Calculated properties

Q: What does a learned potential, harmonic, at constant volume, on a structure that the potential relaxed and DFT didn't give for Bi2Sn3Se6 (No. 12)?
A: The harmonic heat capacity at 298 K by a learned potential is 270 J/(mol K).